compound & symmetry & system & theory & longest distance from Ir to its first shell of neighbours [Å] & mean transverse strain [%] \\
\hline
WIr$_{3}$Co$_{2}$ & C2/m, monoclinic & uniaxial strain ε = -0.75% along [001] & PBEsol & 2.749 & 0.266 \\